Simulation summary

Br3In2P3Si2, sheet / PBEsol (remark: doubtful) / IP 5.8 eV
(11-20) Cl6CsInZn surface [P312], 9.7 Å film / HSE06 / surface IP 8.3 eV
(110) P2S6Ti surface [Fdd2] / r2SCAN+rVV10 / surface IP 6.2 eV
(100) Al2Ga3N2P3 surface [I-4m2], 5.4 Å film / HSE06 / surface IP 4.9 eV